{"compound": "tetragonal Sr2PdAl4Si3", "space_group": "P-4m2, No. 115", "method": "DFT (r2SCAN)", "ε1 at 633 nm": 0.96, "imaginary permittivity ε″ at 633 nm": 18}
{"compound": "tetragonal Ba2MgAg3Zn4", "space_group": "P-4m2, No. 115", "method": "DFT (r2SCAN)", "ε1 at 633 nm": -14, "imaginary permittivity ε″ at 633 nm": 9.5}
{"compound": "Sc3Ir2Ga", "space_group": "P4/mmm", "method": "DFT (r2SCAN)", "ε1 at 633 nm": -4.7, "imaginary permittivity ε″ at 633 nm": 19}
{"compound": "orthorhombic Mg5Pd2Sn2", "space_group": "Cmce, No. 64", "method": "DFT (r2SCAN)", "ε1 at 633 nm": -18, "imaginary permittivity ε″ at 633 nm": 16}
{"compound": "cubic ZrMnRuRh", "space_group": "F-43m, No. 216", "method": "DFT (r2SCAN)", "ε1 at 633 nm": 1.5, "imaginary permittivity ε″ at 633 nm": 26}
{"compound": "tetragonal Cu4AgAu3", "space_group": "I4/mmm, No. 139", "method": "DFT (r2SCAN)", "ε1 at 633 nm": -10, "imaginary permittivity ε″ at 633 nm": 6.5}
{"compound": "tetragonal Ta4Nb4Pt", "space_group": "I4/mmm, No. 139", "method": "DFT (r2SCAN)", "ε1 at 633 nm": -8.1, "imaginary permittivity ε″ at 633 nm": 25}
{"compound": "Sc2RhSi3", "space_group": "Cm", "method": "DFT (r2SCAN)", "ε1 at 633 nm": -1.0, "imaginary permittivity ε″ at 633 nm": 21}
{"compound": "orthorhombic CoAl4", "space_group": "Cmmm, No. 65", "method": "DFT (r2SCAN)", "ε1 at 633 nm": -1.6, "imaginary permittivity ε″ at 633 nm": 34}
{"compound": "Sr2PdCu3Ga4", "space_group": "P-4m2", "method": "DFT (r2SCAN)", "ε1 at 633 nm": -17, "imaginary permittivity ε″ at 633 nm": 12}
{"compound": "Ca3YIn2", "space_group": "Pmc21", "method": "DFT (r2SCAN)", "ε1 at 633 nm": -3.3, "imaginary permittivity ε″ at 633 nm": 17}
{"compound": "tetragonal La4Pd12P", "space_group": "I4mm, No. 107", "method": "DFT (r2SCAN)", "ε1 at 633 nm": 8.3, "imaginary permittivity ε″ at 633 nm": 15}
{"compound": "orthorhombic Mo2N", "space_group": "Pmmn, No. 59", "method": "DFT (r2SCAN)", "ε1 at 633 nm": 13, "imaginary permittivity ε″ at 633 nm": 27}
{"compound": "orthorhombic ZrPt4In", "space_group": "Cmcm, No. 63", "method": "DFT (r2SCAN)", "ε1 at 633 nm": 8.4, "imaginary permittivity ε″ at 633 nm": 25}
{"compound": "orthorhombic DyIr2B2", "space_group": "Fddd, No. 70", "method": "DFT (r2SCAN)", "ε1 at 633 nm": 6.7, "imaginary permittivity ε″ at 633 nm": 9.9}
{"compound": "tetragonal SrPt2Sb2", "space_group": "P4/nmm, No. 129", "method": "DFT (r2SCAN)", "ε1 at 633 nm": -3.1, "imaginary permittivity ε″ at 633 nm": 12}